We ran MACE-MPA-0 (machine-learned potential) on Pt2GeSi in P21/m and found that its cell volume is 127.6 Å³ and its number of formula units Z is 2.
We ran r²SCAN on NiPt$_{7}$GeSi$_{7}$ in Pm and found that its unit-cell volume (16 atoms) is 238.0 Å³ and its volume per atom is 14.88 Å³.
We ran PET-MAD-S 1.6 (machine-learned potential) on CsPN$_{2}$ in Fd$\bar{3}$m and found that its conventional cell volume (Z = 8) is 443.3 Å³.
When Ca(N$_{3}$)$_{2}$·2H$_{2}$O in P2$_{1}$/c is calculated with r2SCAN+rVV10, the unit-cell volume (52 atoms) is 510.6 Å³.